rhombohedral chromium(III) sulfide (space group R-3, no. 148) / r2SCAN / volume of the unit cell (hexagonal axes): 516.6 Å³ / number of atoms in the cell: 30 / volume per atom: 17.22 Å³
CsEr2Ag3Te5 (cesium erbium silver telluride) (space group Cmcm, no. 63) / r2SCAN+rVV10 / volume of the unit cell (Z = 4): 1343 Å³
Ni6InSi (nickel indium silicide) (space group P4/mmm, no. 123) / r2SCAN / volume of the unit cell (8 atoms): 92.16 Å³
LiPSe2 (space group P4/mmm) / PBE / volume of the unit cell: 73.08 Å³ / number of formula units Z: 1 / volume per atom: 18.27 Å³
Ta-W-Ir compound Ta2W2Ir (space group I4/mmm, no. 139) / LDA / volume of the unit cell: 159.1 Å³ / number of formula units Z: 2
LaRhGe2 (lanthanum rhodium germanide) (space group Cmcm, no. 63) / r2SCAN / volume of the unit cell: 330.9 Å³ / number of formula units Z: 4
KAg3ZnC6N6 (space group P312, no. 149) / PBEsol (remark: doubtful: it relaxed to a cell whose proportions differ from the given one's by over 8%) / volume of the unit cell: 309.9 Å³ / number of formula units Z: 1
chromium oxyhydroxide (space group Pa-3, no. 205) / r2SCAN+rVV10 / volume of the unit cell: 117.8 Å³ / number of formula units Z: 4